According to r²SCAN, Cs4PuF10 (I4/m) has a computed band gap of the insulating spin channel of 3.10 eV.

According to r²SCAN+rVV10, monoclinic U3Rb2S6 (C2/m) has a computed band gap of the insulating spin channel of 3.50 eV.

At the r²SCAN+U level, LaMnO3 (Pnma) shows a computed band gap of the insulating spin channel of 4.20 eV.

At the r²SCAN level, Ba2SbO5 (Pnma) shows a computed band gap of the insulating spin channel of 4.13 eV.